formula; space group; method; remark; total energy with respect to the P-31m-ordered phase [meV/atom]
Nb4Ga2BC; P312; MS0; doubtful: it includes the strain energy of another functional's geometry; 0.139